monoclinic Sr2CrMoO6 [C2/m, No. 12]
functional: r²SCAN+U
volume: 12.1 Å^3/atom

orthorhombic Nb2Co3Rh3 [Pmmm, No. 47]
functional: r2SCAN meta-GGA
interband contribution to ε2 at 0.5 eV: 36
interband contribution to ε2 at 0.75 eV: 25
interband contribution to ε2 at 1 eV: 21
interband contribution to ε2 at 1.25 eV: 30
interband contribution to ε2 at 1.5 eV: 40
interband contribution to ε2 at 2 eV: 49

orthorhombic TbRuB2 [Pnma, No. 62]
functional: r2SCAN meta-GGA
elastic stiffness constant C44: 134 GPa
elastic stiffness constant C55: 118 GPa
elastic stiffness constant C66: 95.5 GPa

Ce2VCdAs2O2 [P-4m2]
functional: r2SCAN meta-GGA
atomization energy per atom: 5.09 eV atom⁻¹
density ρ: 6.79 g/cm3